Formula	Symmetry	Method	Formation energy [eV atom⁻¹]
Ni3 Si4 Zr2	Cmce	r2SCAN meta-GGA	-0.81
Cu1 Mg2 Si1	Amm2	r2SCAN meta-GGA	-0.08
Sc4O	Cmce	DFT (PBEsol)	-1.22
Cr2 Mo5 V5	C2/m	r2SCAN meta-GGA	-0.04